First-principles data

Within r²SCAN, BaCaSi in Pnma (at 300 K) is found to have a phonon thermal conductivity of 2.0 W/m-K, a monoisotopic lattice thermal conductivity of 2.0 W/m-K, a polycrystalline lattice thermal conductivity (100 nm grain size) of 1.3 W/m-K, a thermal diffusivity of the lattice of 1.7 mm²/s, a constant-volume volumetric heat capacity ρc_v of 1.20 MJ/(m³ K) and a specific-heat-weighted anharmonic phonon linewidth in percent of frequency of 2.0.

orthorhombic strontium tin oxide in Pnma (absolute temperature 600 K) was studied in r²SCAN, where its phonon thermal conductivity along the a axis equals 2.7 W/m-K, its κL,b equals 2.7 W/m-K and its lattice thermal conductivity κl in the c direction equals 2.6 W/m-K.

CsMnP in P4/nmm (absolute temperature 600 K) was studied in r2SCAN+rVV10, where its phonon thermal conductivity along the a axis equals 2.3 W/m-K, its κL,b equals 2.3 W/m-K and its lattice thermal conductivity κl in the c direction equals 0.58 W/m-K.

Within r2SCAN+rVV10, YSb3S6 in P21/m (absolute temperature 300 K) is found to have a phonon thermal conductivity along the a axis of 0.97 W/m-K, a κL,b of 3.1 W/m-K and a lattice thermal conductivity κl in the c direction of 0.85 W/m-K.

Zr2O(AsO4)2 in C2/m (absolute temperature 300 K) was studied in r²SCAN, where its phonon thermal conductivity along the a axis equals 2.6 W/m-K, its κL,b equals 4.7 W/m-K and its lattice thermal conductivity κl in the c direction equals 3.3 W/m-K.

Ca3CrN3 in Cmcm (absolute temperature 600 K) was studied in r²SCAN, where its phonon thermal conductivity equals 4.2 W/m-K, its monoisotopic lattice thermal conductivity equals 4.3 W/m-K, its polycrystalline lattice thermal conductivity (100 nm grain size) equals 3.2 W/m-K, its thermal diffusivity of the lattice equals 1.7 mm²/s, its constant-volume volumetric heat capacity ρc_v equals 2.53 MJ/(m³ K) and its specific-heat-weighted anharmonic phonon linewidth in percent of frequency equals 3.4.

Within r²SCAN, Cu2InAlS4 in I-42m (absolute temperature 600 K) is found to have a phonon thermal conductivity along the a axis of 3.1 W/m-K, a κL,b of 3.1 W/m-K and a lattice thermal conductivity κl in the c direction of 2.6 W/m-K.

Within r²SCAN, Na2Si2S5 in Cmcm (absolute temperature 300 K) is found to have a phonon thermal conductivity along the a axis of 0.44 W/m-K, a κL,b of 0.53 W/m-K and a lattice thermal conductivity κl in the c direction of 0.79 W/m-K.

Within r²SCAN, SrGeTeO6 in P312 (absolute temperature 300 K) is found to have a phonon thermal conductivity along the a axis of 12 W/m-K, a κL,b of 12 W/m-K and a lattice thermal conductivity κl in the c direction of 5.7 W/m-K.

Within r²SCAN, Y2CuP2O in C2/m (absolute temperature 600 K) is found to have a phonon thermal conductivity along the a axis of 1.6 W/m-K, a κL,b of 2.1 W/m-K and a lattice thermal conductivity κl in the c direction of 1.5 W/m-K.

Within r²SCAN, Be2SnSiP4 in I-4 (absolute temperature 600 K) is found to have a phonon thermal conductivity along the a axis of 20 W/m-K, a κL,b of 20 W/m-K and a lattice thermal conductivity κl in the c direction of 16 W/m-K.

Within r2SCAN+U, Mn3WO6 in R3 (absolute temperature 300 K) is found to have a phonon thermal conductivity of 3.5 W/m-K, a monoisotopic lattice thermal conductivity of 3.5 W/m-K, a polycrystalline lattice thermal conductivity (100 nm grain size) of 2.5 W/m-K, a thermal diffusivity of the lattice of 1.2 mm²/s, a constant-volume volumetric heat capacity ρc_v of 2.86 MJ/(m³ K) and a specific-heat-weighted anharmonic phonon linewidth in percent of frequency of 3.7.